DFT results

In experiments on unstrained SrSnO3 (Pnma), the static permittivity is 12 (ceramic). At the DFT (r2SCAN) level, SrSnO3 (#74) (+6.75% [001]/[100] shear strain) shows an εs of 17.0.
According to DFT (r2SCAN), La2SnO2S3 (#62) has an εs of 17.6.
At the DFT (r2SCAN) level, Be2CdZn3Se6 (#156) shows an εs of 9.0.
According to r²SCAN+rVV10 and HSE06, Ba5Fe4S11 (#31) has an εs of 12.9.
According to DFT-PBEsol, Ca4ZnCdAs4 (#8) (remark: doubtful) has an εs of 18.7.
At the DFT (r2SCAN) level, Tl2O6BrCl (#160) shows an εs of 16.9.
At the DFT (r2SCAN) level, Ca2TiO(PO4)2 (#9) shows an εs of 23.6.
At the DFT (r2SCAN) level, RaMgPH (P3m1) (-1% biaxial strain in the (0001) plane) shows an εs of 14.0.
At the r²SCAN and r²SCAN+rVV10 level, BaIn2Te4 (#66) shows an εs of 11.3.
According to DFT (r2SCAN), ScHfTaO6 (#102) (uniaxial [100] strain of +3%) has an εs of 31.8.
At the r²SCAN+U level, AgCoPdO4 (#74) shows an εs of 14.9.
According to DFT (r2SCAN), Cs2Li2TiO4 (#2) has an εs of 9.7.
At the DFT (r2SCAN) level, MgGa2S4 (I-4) shows an εs of 7.7.
According to r²SCAN and r²SCAN+rVV10, LiBaP (#194) has an εs of 23.4.
At the DFT (r2SCAN) level, α-LiFeO2-type LiInO2 shows an εs of 21.8.
At the r²SCAN and r²SCAN+rVV10 level, RbI3 (#62) shows an εs of 8.1.